| Compound | Symmetry | Theory | Lowest q = 0 optical phonon frequency ν_opt (minus sign if imaginary) [1/cm] | Mean clamped-ion dielectric constant | Orientationally averaged refractive index in the long-wavelength limit |
|---|---|---|---|---|---|
| rubidium hexabromotitanate(IV) (Rb2TiBr6) | I4/m, no. 87 | r2SCAN | 18.64 | 3.711 | 1.926 |